Calculations on an Al0.75Ga0.25N/Al0.0625Ga0.9375N heterostructure on AlN(0001) with HSE06 + SOC yield a conduction band step from Al0.75Ga0.25N to Al0.0625Ga0.9375N of -0.887 eV, a theoretical Eg(Al0.75Ga0.25N) of 5.042 eV and a theoretical Eg(Al0.0625Ga0.9375N) of 3.453 eV.